Calculated properties

DFT-r2SCAN run on titanium telluride (TiTe) (I41md, No. 109), neutral C interstitial (C_i), 36-atom cell finished: greatest distance moved by any host atom = 0.173 Å
r²SCAN + spin-orbit coupling run on Ba3TiS5 (I4/mcm), holes finished: S (900 K, doping 1e+18 cm⁻³) = 707 uV/K, S (900 K, doping 1e+19 cm⁻³) = 509 uV/K, S (900 K, doping 1e+20 cm⁻³) = 316 uV/K, S (900 K, doping 1e+21 cm⁻³) = 144 uV/K
r²SCAN+rVV10 run on amorphous B50N50 at 2.735 g/cm³ (remark: a learned potential made the glass; this method failed its lab check; its conductivities tend to be low) finished: κAF(300 K) = 1.93 W/m·K, thermal diffusivity at room temperature = 0.864 mm²/s
r²SCAN+rVV10 run on C5H7N5O2S (P21/c, No. 14) finished: 2p orbital population per N atom (occupied states) = 3.2, occupied N 2p band centre relative to the VBM = -5.16 eV, 3p orbital population per S atom (occupied states) = 1.4, occupied S 3p band centre relative to the VBM = -8.33 eV
r²SCAN with HSE06 band edges run on ScAlO3 perovskite (Pnma), interstitial O (remark: further charges may be stable) finished: number of unpaired spins in charge state +1 = 1, number of unpaired spins in charge state 0 = 0.00, number of unpaired spins in charge state -2 = 0.00
DFT-r2SCAN run on Ba2Sr2La2Cu6O13 (Fmm2, No. 42) finished: a-axis hole effective mass = 0.56 m_0, hole effective mass along the b axis = 0.77 m_0, hole eff. mass (c direction) = 28 m_0
r²SCAN+rVV10 run on amorphous silicon-hydrogen (54 at.% Si and 46 at.% H, density 1.704 g/cm³) (remark: a learned potential made the glass) finished: elastic modulus (E) = 40.542 GPa, average atomic coordination = 3.983, mean bond distance = 2.348 Å, formation energy per atom (E_form) = 0.155 eV/atom, pressure = 0.326 GPa
HISS run on calcium manganese ruthenium silicide (CaMnRuSi2) (I-4m2, No. 119), spins up-up-down (remark: doubtful) finished: E − E(FM start) = 138.0 meV per Mn atom